Task: estimate the r2SCAN with spin–orbit coupling result for electrons in CuRhSnS₄ (space group Imma) (remark: The undoped crystal's own electrons and holes change the coefficient by 10 μV/K or more up to 10¹⁹ per cm³ at 900 K, and the second set's often at heavier doping and lower temperature too. Those values hang on the gap, and on giving electrons and holes the same relaxation time. r2SCAN usually makes a gap too narrow. HSE06 gives these bands a gap of 1.55 eV).
Answer: thermopower S with 1e+18 carriers/cm³ at 300 K -529 uV/K, thermopower S with 1e+19 carriers/cm³ at 300 K -334 uV/K, thermopower S with 1e+20 carriers/cm³ at 300 K -162 uV/K and thermopower S with 1e+21 carriers/cm³ at 300 K -54 uV/K

Q: What does r2SCAN+rVV10 give for Zn₀.₅Si₀.₃W₀.₂O₁.₇ glass (remark: a learned potential made the glass; this method failed its lab check; its conductivities tend to be low)?
A: The Allen-Feldman thermal conductivity at 300 K is 0.538 W m⁻¹ K⁻¹ and the thermal diffusivity α at 300 K is 0.251 mm²/s.